Compound  Symmetry  Case  Method  Result
C$_{16}$H$_{24}$N$_2$NiO$_{14}$S$_2$  No. 2  -  r2SCAN+rVV10  mean N Bader volume 6.9 Å³; mean H Bader volume 3.8 Å³; mean Ni Bader volume 8.9 Å³; mean C Bader volume 9.4 Å³; mean O Bader volume 16.5 Å³; mean S Bader volume 24.5 Å³
Li$_2$SiS$_3$  No. 36  at 4 GPa  DSH  calculated bandgap energy 5.03 eV
Ca$_3$Zn$_3$In intermetallic  No. 12  -  r²SCAN  zinc 3d occupation number per atom 10; centroid of the occupied Zn 3d PDOS (E$_F$ = 0) -7.34 eV; indium 5s occupation number per atom 1.6; centroid of the occupied In 5s PDOS (E$_F$ = 0) -5.46 eV; indium 5p occupation number per atom 3.4; centroid of the occupied In 5p PDOS (E$_F$ = 0) -2.07 eV
Sr$_3$AlP$_3$ (strontium aluminum phosphide)  No. 64  -  r2SCAN+rVV10  maximum phonon wavenumber 425 cm^-1; highest long-wavelength LO phonon frequency ω$_{LO}$ 425 cm^-1; average phonon frequency ⟨ω⟩ 188 cm^-1; first-moment Debye temperature 361 K; largest phonon DOS gap 53 cm^-1; zero-point vibrational energy 35.0 meV/atom